Calculated properties

| Formula | Symmetry | Functional | Result |
|---|---|---|---|
| Ga2Te5 | I4/m | r2SCAN + SOC | energy separation of the spin-split valence bands 0.00 meV; valence-band spin-splitting constant 0.00 eV Å; conduction-band spin splitting 0.00 meV; SOC-induced spin-splitting parameter α (conduction band) 0.00 eV Å |
| Sr₂Mg₂Cd₁₅ | R-3m | r2SCAN | total magnetic moment per atom 0.00 Bohr magnetons per atom |